DFT results

According to GFN1-xTB (tight binding), MoNbSe4 (space group P-6m2) has a cell volume of 112.7 Å³ and a number of formula units Z of 1.

At the DFT (r2SCAN) level, NaLi2AgI4 (space group Aem2) shows a cell volume of 1156 Å³ and a number of atoms in the cell of 32.

At the SevenNet-0 (machine-learned potential) level, Li2NbOsO6 (space group R3) shows a cell volume (hexagonal axes) of 321.5 Å³, a number of atoms in the cell of 30 and a volume per atom of 10.72 Å³.

According to DFT-PBE, double perovskite Ca2FeWO6 (space group P2_1/c) has a cell volume (20 atoms) of 237.4 Å³ and a volume per atom of 11.87 Å³.